First-principles data

When ThBi [Pm-3m] is calculated with r2SCAN+rVV10, the states at the Fermi level per eV per atom of its element (Th 6d) is 0.72, the states at the Fermi level per eV per atom of its element (Th 5f) is 0.19, the states at the Fermi level per eV per atom of its element (Bi 6s) is 0.002 and the states at the Fermi level per eV per atom of its element (Bi 6p) is 0.13.
We ran r2SCAN on B<sub>4</sub>FeTh [Pbam] (elements: metals) (remark: another defect is cheaper) and found that its energy of the cheapest swap of two unlike atoms is 4.17 eV.
We ran HSE06 on GaInS<sub>4</sub>Zn [I-4] and found that its calculated band gap is 3.0 eV.
When Ba<sub>2</sub>O<sub>9</sub>PbZr<sub>3</sub> [C2] (under biaxial strain of +2.4% in the (100) plane) is calculated with PBEsol (remark: doubtful), the hole mass (harmonic mean over directions) is 1.107 m_e.
We ran HSE06 on B<sub>2</sub>NiO<sub>6</sub>Pt [R-3] and found that its calculated band gap is 3.9 eV.
We ran PBEsol on Au<sub>3</sub>Ba<sub>2</sub>Pb [Pmm2] (in the Ba<sub>2</sub>Au<sub>3</sub>Ge lattice) and found that its mean distance to the nearest neighbour is 2.883 Å and its mean distance from the Pb site to its 3 nearest neighbours is 2.698 Å.
When Br<sub>6</sub>Pu<sub>2</sub>Y [C2/m] is calculated with r2SCAN+rVV10, the magnetisation is 0.51 T and the spin polarisation at Fermi level is 86 %.
When Mg2AgAlS4 [I-42m] is calculated with SG4, the calculated widest gap near the Fermi level is 2.346 eV and the calculated gap between filled and empty levels is 2.346 eV.
When thallous fluoride [Pbcm] is calculated with r2SCAN+rVV10, the field gradient Vzz (Tl) is -15.0 ×10²¹ V/m², the field gradient's asymmetry (Tl) is 0.09, the field gradient Vzz (F) is 1.65 ×10²¹ V/m² and the field gradient's asymmetry (F) is 0.35.
When Ba2CaF6 [Immm] is calculated with r2SCAN, the energy above hull is 43 meV/atom, the cohesive energy is 5.43 eV/atom and the density is 4.51 g/cm³.
We ran r2SCAN+rVV10 on C<sub>18</sub>H<sub>28</sub>Br<sub>2</sub> [P-1] and found that its nearest neighbours (C–H) is 1.08 Å, its nearest neighbours (C–C) is 1.39 Å and its nearest neighbours (C–Br) is 1.90 Å.
We ran r2SCAN+rVV10 on Ba<sub>2</sub>BiSbZn [P2<sub>1</sub>/m] and found that its volume is 37 Å³/atom.
When rock-salt cadmium selenide (uniaxial [001] strain of -1.5%) is calculated with r2SCAN, the density of states within about 0.2 eV of the Fermi level is 0.168 states/eV per atom, the mean Fermi velocity is 3.129 10⁵ m/s, the energy relative to the unstrained cell is 1.810 meV/atom and the uniaxial stress, positive in tension is -1.566 GPa.
When Ir<sub>6</sub>MnNb [P-6m2] is calculated with r2SCAN, the calculated band gap is 0.0 eV.
We ran r2SCAN on Au<sub>2</sub>Na<sub>2</sub>P<sub>2</sub>S<sub>6</sub> [C2] and found that its electrons per atom (filled shells, Au 5d) is 9.6, its band centre from the valence band top (filled shells, Au 5d) is -2.90 eV, its electrons per atom (filled shells, P 3p) is 2.9, its electrons per atom (filled shells, S 3p) is 4.6 and its band centre from the valence band top (filled shells, S 3p) is -2.64 eV.
When AgGaSe2 [P-4m2] is calculated with r2SCAN+rVV10 and r2SCAN, the largest longitudinal e is 0.14 C/m², the largest longitudinal d is 3.4 pC/N, the size of hydrostatic d is 0.0 pC/N, the largest longitudinal g is 34.8 mV m/N, the largest thickness coupling k2 is 0.2 % and the largest clamped film e31f is 0.17 C/m².
We ran r2SCAN on Na<sub>3</sub>Pu<sub>3</sub>S<sub>8</sub>V [R-3m] and found that its plasma frequency is 0.28 eV, its rms Fermi velocity is 0.39 ×10⁵ m/s, its resistivity times mean free path is 337 ×10⁻¹⁶ Ω m², its lowest plasma frequency is 0.04 eV, its highest plasma frequency is 0.34 eV and its resistivity times mean free path along best axis is 230 ×10⁻¹⁶ Ω m².
We ran r2SCAN on In5AlO4 [P-1] and found that its calculated band gap is 0.0 eV.
We ran r2SCAN on HfS<sub>5</sub>Y<sub>2</sub> [Pnma] and found that its calculated band gap is 1.6 eV.
We ran r2SCAN on Al<sub>3</sub>Ga<sub>4</sub>La<sub>2</sub>Pd [P-4m2] and found that its colour CIELAB (L*) is 84, its colour CIELAB (a*) is 0.00, its colour CIELAB (b*) is 6 and its colour CIELAB (C*) is 6.
We ran r2SCAN+rVV10 on Mg<sub>3</sub>N<sub>7</sub>Zr<sub>4</sub> [I4/mmm] and found that its least plasma energy over polarisations is 2.03 eV, its ratio of the second-greatest to the greatest of the three principal plasma energies is 1, its share of sunlight that a flat surface absorbs is 63 %, its transmittance of daylight through a film 10 nm thick is 83 %, its plasmonic quality −ε1/ε2 at 1064 nm is 2.96 and its reflectance at 1064 nm is 64 %.
When a disordered solid solution of (Ta<sub>0.75</sub>Cr<sub>0.25</sub>)<sub>2</sub>AlC [P6<sub>3</sub>/mmc] is calculated with r2SCAN, the energy of formation is -0.4 eV/atom.
When Br<sub>2</sub>Cl<sub>2</sub>CuFe [P1] is calculated with r2SCAN+U+rVV10, the calculated band gap is 1.1 eV.
We ran r2SCAN with HSE06 band edges on the InAs(100)/Ba interface (remark: this method failed a lab check: a barrier's change between two contacts on one III–V crystal; this method failed a lab check: a barrier's change between two nitrides or other such compounds on Si or Ge) and found that its electron barrier is -0.683 eV and its hole barrier is 0.933 eV.
We ran HSE06 on La<sub>15</sub>O<sub>72</sub>Si<sub>24</sub>Y [P1] and found that its calculated band gap with spin-orbit coupling is 6.13 eV.
We ran r2SCAN on Ag<sub>2</sub>BaGa [R-3m] and found that its daylight through a 10 nm film is 51 %, its width of hyperbolic range is 0.00 eV and its mean interband ε2 from 800 to 2500 nm is 24.
When AlPd<sub>2</sub>Sr<sub>2</sub>Zn [Ibam] is calculated with r2SCAN, the permittivity at 633 nm (ε1) is -10 and the permittivity at 633 nm (ε2) is 13.
We ran r2SCAN on the phosphorus–silicon complex (P<sub>Si</sub>–Si<sub>Hf</sub>) in zircon-type hafnium orthosilicate and found that its transition level above valence band (+1/0) is 4.14 eV and its transition level above valence band (0/-1) is 4.49 eV.
When MoNiO<sub>6</sub>Te [P2<sub>1</sub>2<sub>1</sub>2] is calculated with rVV10 (remark: not the ground state), the energy of formation is -1.5 eV/atom.
We ran r2SCAN+rVV10 on SSe<sub>2</sub>Y<sub>4</sub> [R-3m] and found that its mean Bader charge (Y) is 1.23 e, its mean Bader charge (Se) is -1.58 e and its mean Bader charge (S) is -1.78 e.
When AgSO4 [P-1] (at 300 K) is calculated with r2SCAN, the frequency below which heat is carried (50%) is 50 cm-1.
We ran r2SCAN on P<sub>2</sub>Pd<sub>5</sub>Y [Immm] and found that its absorption of a small sphere in water (400 to 700 nm) is 20 μm²/μm³ and its absorption of a small sphere in water (700 to 1350 nm) is 6.5 μm²/μm³.